(011) SrMg<sub>2</sub>O<sub>3</sub> surface (#71), half a layer of Sr termination above O, from the bulk band edges by DFT-r2SCAN → surface ionization energy 3.7 eV